Simulation summary

NaLiMn4S8 (F-43m)
functional: PET-OMat-S (machine-learned potential)
conventional cell volume: 1043 Å³
number of atoms in the cell: 56
volume per atom: 18.63 Å³

hexagonal KPb2C2O6F (#194)
functional: DFT (LDA)
unit cell volume (Z = 2): 316.6 Å³

ZrTaSi (P4/nmm)
functional: r2SCAN-L
cell volume (6 atoms): 109.1 Å³

PTI (C2HN3) (#193)
functional: r2SCAN+rVV10
volume of the conventional unit cell (36 atoms): 408.6 Å³
volume per atom: 11.35 Å³

Ti3GaC (Pm-3m)
functional: hybrid DFT (HSE06)
unit cell volume: 70.36 Å³
number of formula units Z: 1

triclinic Mg2Ag2Ga2SeS5 (#1)
functional: DFT (r2SCAN)
volume of the unit cell: 270.5 Å³
number of formula units Z: 1

TaRuNiZn (F-43m)
functional: SevenNet-l3i5 (machine-learned potential)
unit cell volume (16 atoms): 228.6 Å³

cubic Na2PtH6 (#225)
functional: DFT-PBE
unit cell volume: 399.2 Å³
number of formula units Z: 4
volume per atom: 11.09 Å³

orthorhombic Ca2LaAgSe4 (#65)
functional: DFT-PBEsol
unit cell volume (Z = 2): 406.8 Å³

monoclinic SnPbGe3Si3 (#6)
functional: WC
unit cell volume: 200.1 Å³
number of atoms in the cell: 8

trigonal RuNb3C2N2 (#156)
functional: SevenNet-l3i5 (machine-learned potential)
volume of the unit cell: 89.98 Å³
number of atoms in the cell: 8

GdTiO3 (Pnma)
functional: r2SCAN+U
volume of the conventional unit cell (20 atoms): 237.2 Å³

tetragonal Co2P (#139)
functional: SevenNet-l3i5 (machine-learned potential)
volume of the conventional unit cell: 69.54 Å³
number of atoms in the cell: 6

Cs2CdSnTeSe3 (P21)
functional: SevenNet-l3i5 (machine-learned potential)
unit cell volume: 606.5 Å³
number of formula units Z: 2

rhombohedral ZrAs (#160)
functional: DFT-PBEsol
volume of the unit cell (hexagonal axes, Z = 6): 238.3 Å³
volume per atom: 19.86 Å³

trigonal Sn3Se2Te (#164)
functional: DFT-PBE
volume of the conventional unit cell (Z = 1): 175.7 Å³

La2AlP3 (Pnma)
functional: DFT (r2SCAN)
volume of the conventional unit cell: 566.6 Å³
number of formula units Z: 4

Ga3Al2P5 (R3m)
functional: PET-OMat-S+D3(BJ) (machine-learned potential)
volume of the conventional unit cell (hexagonal axes): 606.2 Å³
number of atoms in the cell: 30
volume per atom: 20.21 Å³

tetragonal Mn5Ga2Al (#123)
functional: DFT (r2SCAN)
volume of the unit cell (Z = 1): 108.8 Å³

monoclinic Pb2Hg2STe3 (#12)
functional: MACE-MPA-0 (machine-learned potential)
unit cell volume (16 atoms): 518.3 Å³

Ni5Co2Sn (I4/mmm)
functional: DFT (r2SCAN)
volume of the conventional unit cell: 186.2 Å³
number of formula units Z: 2

tetragonal FePd (#141)
functional: MEAM (force field)
cell volume (Z = 4): 108.5 Å³

cubic TaMnRhAl (#216)
functional: DFT-PBEsol
cell volume V: 219.1 Å³
number of atoms in the cell: 16
volume per atom: 13.69 Å³

Zr3Ta2 (P3m1)
functional: PET-OMAD-S (machine-learned potential)
unit-cell volume: 203.1 Å³
number of atoms in the cell: 10
volume per atom: 20.31 Å³